Calculated properties

Crystal & Symmetry & System & Theory & r2SCAN+rVV10 work of adhesion W_ad with α-Al₂O₃(0001) [J/m2] & r2SCAN+rVV10 interface energy with α-Al₂O₃(0001) [J/m2] \\
\hline
V₃P & I4̄ & partner: sapphire(0001) & r2SCAN+rVV10 & 1.53 & 3.13 \\